First-principles data

According to PET-OMAD-S (machine-learned potential), Pd4AgSn (space group C2/m) has a unit cell volume of 187.5 Å³ and a number of atoms in the cell of 12.
At the r²SCAN+rVV10 level, ScGeTe3 (space group P-31m) shows a unit-cell volume (10 atoms) of 313.0 Å³ and a volume per atom of 31.30 Å³.
At the PBEsol level, orthorhombic Ca2Si (space group Pnma) shows a conventional cell volume (Z = 4) of 319.1 Å³ and a volume per atom of 26.59 Å³.
According to r2SCAN, CaMg2Bi2 (space group P-3m1) has a unit-cell volume (5 atoms) of 150.1 Å³.
According to r2SCAN, cubic LaFeO3 has a volume of the conventional unit cell (Z = 1) of 58.98 Å³.
At the GFN1-xTB (tight binding) level, Nb5Se4 (space group I4/m) shows a volume of the unit cell of 324.6 Å³, a number of atoms in the cell of 18 and a volume per atom of 18.03 Å³.
According to r²SCAN+D3(BJ), S (space group C2/c) has a volume of the conventional unit cell (64 atoms) of 1569 Å³.
According to r2SCAN, Ca2Ir2In3Al (space group Cm) has a cell volume V (16 atoms) of 346.6 Å³ and a volume per atom of 21.66 Å³.